r2SCAN gives AgBaO5Pu (#15) an electron mass (along [101]) of 2.2 m_e and an electron mass (at 2° from [10−1]) of 9.7 m_e.

r2SCAN gives BaN7Si4Y (#186) an electron mass (in the ab plane) of 0.46 m_e and an electron mass (along c) of 0.65 m_e.

r2SCAN+rVV10 predicts that C6H18N16O6 (#2) has an electron mass (at 16° from the normal to the bc plane) of 2.0 m_e, an electron mass (at 15° from b) of 10 m_e and an electron mass (at 3° from the normal to the ab plane) of 40 m_e.

r2SCAN gives CaAg(SeO3)2 (C2/c) an electron mass (at 14° from c) of 8.8 m_e, an electron mass (along b) of 17 m_e and an electron mass (at 14° from the normal to the bc plane) of 32 m_e.

r2SCAN+rVV10 predicts that SrCu2SnSe4 (copper strontium tin selenide) (#23) has an electron mass (along c) of 0.40 m_e, an electron mass (along a) of 0.44 m_e and an electron mass (along b) of 0.61 m_e.

r2SCAN+rVV10 predicts that Au2I4RbTl (#23) has an electron mass (along b) of 0.68 m_e, an electron mass (along a) of 0.96 m_e and an electron mass (along c) of 2.6 m_e.

r2SCAN+rVV10 gives AsNaS3Zn (#11) an electron mass (along b) of 0.17 m_e, an electron mass (at 3° from c) of 1.2 m_e and an electron mass (at 3° from the normal to the bc plane) of 6.0 m_e.

r2SCAN+rVV10 gives CuGdS2SrTe (#63) an electron mass (along a) of 0.43 m_e, an electron mass (along c) of 1.1 m_e and an electron mass (along b) of 2.2 m_e.

r2SCAN predicts that Rb2Ag4S3 (C2/m) has an electron mass (along b) of 0.23 m_e, an electron mass (at 22° from c) of 0.39 m_e and an electron mass (at 2° from [101]) of 0.48 m_e.

r2SCAN+rVV10 gives K3La2Se6U (#12) an electron mass (along b) of 0.57 m_e, an electron mass (along a) of 0.58 m_e and an electron mass (normal to the ab plane) of 0.70 m_e.

r2SCAN+U gives O9P2Sr2V (#9) an electron mass (along [101]) of 0.97 m_e.

r2SCAN+rVV10 gives C11H11N5O4 (#2) an electron mass (along a) of 3.6 m_e.

r2SCAN+rVV10 predicts that AgBr6IK (#1) has an electron mass (along [1−10]) of 0.19 m_e, an electron mass (at 24° from [110]) of 31 m_e and an electron mass (at 13° from the normal to the ab plane) of 38 m_e.

r2SCAN+rVV10 gives AlIn3Sb4 (#121) an electron mass (in the ab plane) of 0.044 m_e and an electron mass (along c) of 0.049 m_e.

r2SCAN+rVV10 predicts that Cs3Ac2NpTe6 (C2/m) has an electron mass (at 5° from a) of 0.44 m_e, an electron mass (along b) of 0.56 m_e and an electron mass (at 5° from the normal to the ab plane) of 0.67 m_e.

r2SCAN gives HfO2 (hafnium oxide) (#18) an electron mass (along a) of 0.59 m_e, an electron mass (along b) of 0.86 m_e and an electron mass (along c) of 1.6 m_e.